First-principles data

With r2SCAN+rVV10, we obtain for Fm-3m Cu(110) on Cmcm Al2TiO5(010) a closest atomic contact across the interface of 1.93 Å and an interfacial dipole shift of -0.26 eV. With r2SCAN+rVV10, we obtain for CuBS2 (101) covered by ditantalum nitride (10-10) a closest atomic contact across the interface of 2.06 Å and an interfacial dipole shift of -0.06 eV. Calculations on antimony telluride (0001) covered by nickel diantimonide (010) with r2SCAN+rVV10 yield a closest atomic contact across the interface of 3.23 Å and an interfacial dipole shift of 0.194 eV. Calculations on Pnma IrSi(101) on Fm-3m TiN(100) with r2SCAN+rVV10 yield a closest atomic contact across the interface of 1.89 Å and a contact potential across the interface of 2.37 eV. Calculations on ScAlCO (10-11) covered by VNi3 (112) with r2SCAN+rVV10 yield a closest atomic contact across the interface of 1.95 Å and an interfacial dipole shift of 2.42 eV. Calculations on lithium sulfide (110) covered by tetragonal molybdenum dioxide (101), coincidence cell 2 with r2SCAN+rVV10 yield a closest atomic contact across the interface of 1.84 Å and an interfacial dipole shift of -0.334 eV. Calculations on P6/mmm NbAu2(10-10) on P42/mnm MnO2(100) with r2SCAN+rVV10 yield a closest atomic contact across the interface of 1.90 Å and an interfacial dipole shift of -2.86 eV. Calculations on potassium tantalate (100) covered by NbIr3 (100) with r2SCAN+rVV10 yield a closest atomic contact across the interface of 1.98 Å and an interfacial dipole shift of 3.00 eV. With r2SCAN+rVV10, we obtain for iridium triantimonide (110) covered by rubidium calcium fluoride (110) a closest atomic contact across the interface of 2.22 Å. With r2SCAN+rVV10, we obtain for Fm-3m Ir(111) on Fm-3m Mg2Si(111) a closest atomic contact across the interface of 2.36 Å and an interfacial dipole shift of 2.59 eV. Calculations on KDyS2 (10-14) covered by tungsten disilicide (110) with r2SCAN+rVV10 yield a closest atomic contact across the interface of 2.63 Å and an interfacial dipole shift of 1.03 eV. Calculations on I41/amd YSi2(001) on R-3m NaInS2(10-14) with r2SCAN+rVV10 yield a closest atomic contact across the interface of 2.81 Å and an interfacial dipole shift of 0.39 eV. Calculations on CuBS2 (101) covered by LaRu2 (110) with r2SCAN+rVV10 yield a closest atomic contact across the interface of 2.27 Å and an interfacial dipole shift of -0.85 eV. Calculations on hexagonal silicon nitride (10-10) covered by Ti3InN (111) with r2SCAN+rVV10 yield a closest atomic contact across the interface of 1.98 Å and an interfacial dipole shift of -0.37 eV. Calculations on Fm-3m Cu(110) on F-43m InP(110) with r2SCAN+rVV10 yield a closest atomic contact across the interface of 2.22 Å and an interfacial dipole shift of -0.158 eV. With r2SCAN+rVV10, we obtain for P63/m Ti3Se4(10-10) on Fm-3m NaBr(110) a closest atomic contact across the interface of 2.62 Å and an interfacial dipole shift of 1.30 eV.